DFT results

* Ta₂Ti₃N₆ [C2/m]: GGA-PBEsol density 8.68 g/cm³, states at Fermi level 0.33 per eV per atom
* Mn5VO8 [Cm]: r2SCAN+U density 4.76 g/cm³, states at Fermi level 0.168 per eV per atom
* PdCuCs₂I₅ [Pmm2]: r2SCAN+rVV10 density 5.18 g/cm³, energy above competing phases 30 meV/atom, cohesive energy 2.84 eV/atom
* V₂BiRbO₆ [P4/mmm]: r2SCAN+U density 5.46 g/cm³
* EuLi₂GeS₄ [I4̄2m]: r2SCAN+rVV10 density 3.77 g/cm³, energy above competing phases -32 meV/atom, cohesive energy 4.18 eV/atom; vs experiment: density 3.694 g/cm³ (tetragonal, 173 K, calculated from X-ray cell)
* Be₂RbF₅ [P321]: r²SCAN density 2.87 g/cm³, energy above competing phases -7 meV/atom, cohesive energy 5.02 eV/atom
* ZnTh₆Ge₂ [I4/mcm]: r²SCAN density 10.66 g/cm³, cohesive energy 5.44 eV/atom, states at Fermi level 0.98 per eV per atom
* Rb2BeSe2 [Ibam]: r2SCAN+rVV10 density 3.89 g/cm³, cohesive energy 3.42 eV/atom